First-principles data

## ZrS2 in R-3m
LDA results
volume of the unit cell (hexagonal axes, 18 atoms): 382.8 Å³
volume per atom: 21.26 Å³

## BaSn2IF5 in Pmma
r2SCAN+rVV10 results
unit-cell volume (Z = 2): 358.0 Å³

## Al7PSb6 in I-4m2
PET-OMat-S (machine-learned potential) results
cell volume: 803.4 Å³
number of atoms in the cell: 28

## Sc4Pt2CuCd in C2/m
r²SCAN results
unit cell volume (16 atoms): 293.1 Å³

## CsTaAs2O8 in C2/m
r²SCAN results
cell volume V: 430.6 Å³
number of atoms in the cell: 24

## RbBa2Nb3O10 in P4/mmm
r²SCAN results
volume of the conventional unit cell: 245.9 Å³
number of formula units Z: 1

## Y5Si3 in P6_3/mcm
PET-OMATPES (a learned potential that was trained on r2SCAN), at its own relaxed structure and not DFT's results
unit-cell volume (16 atoms): 396.2 Å³

## MoSeTe in P-6m2
PBE+D3(BJ) results
unit cell volume: 130.9 Å³
number of formula units Z: 2

## Cr5Ge3 in I4/mcm
vdW-DF-cx results
volume of the conventional unit cell: 395.8 Å³
number of atoms in the cell: 32

## Cu2In5 in C2/m
HSE06 results
unit cell volume: 307.2 Å³
number of formula units Z: 2

## Ba2ZnV2O8 in P21/c
revTPSS results
conventional cell volume: 794.0 Å³
number of formula units Z: 4
volume per atom: 15.27 Å³

## CuTaS2 in R3m
r²SCAN results
unit cell volume (hexagonal axes, Z = 3): 194.6 Å³

## La2NiSn in Pnma
HSE12 results
unit cell volume (Z = 4): 448.8 Å³

## Ti2WSi6 in C222
GGA-PBEsol results
unit cell volume (18 atoms): 245.3 Å³

## Ti2SSe3 in P3m1
r2SCAN+rVV10 results
cell volume V: 130.4 Å³
number of formula units Z: 1

## HP3-SiS2
PBE+D3(BJ) results
volume of the conventional unit cell: 254.7 Å³
number of atoms in the cell: 12

## tetragonal CsAuBr3 perovskite
HSE06 results
unit cell volume (20 atoms): 742.2 Å³
volume per atom: 37.11 Å³

## Mg3Te2Se in Immm
vdW-DF2 results
volume of the conventional unit cell: 316.5 Å³
number of formula units Z: 2
volume per atom: 26.38 Å³

## Sr2Y2CP2 in P4/nmm
r²SCAN results
cell volume V (Z = 4): 803.0 Å³
volume per atom: 28.68 Å³

## SrCa3Cu in P2_1/m
r²SCAN results
volume of the unit cell: 387.8 Å³
number of formula units Z: 2

## Na5Li4NS3 in P-43m
r²SCAN results
unit-cell volume: 221.8 Å³
number of atoms in the cell: 13
volume per atom: 17.06 Å³

## Heusler Co2TiGa
r2SCAN+rVV10 results
cell volume V: 195.0 Å³
number of formula units Z: 4

## CsCr5Se8 in C2/m
GGA-PBE results
conventional cell volume: 626.4 Å³
number of formula units Z: 2
volume per atom: 22.37 Å³

## BaYTeSeH in Pmmm
HSE06 results
unit cell volume (5 atoms): 144.6 Å³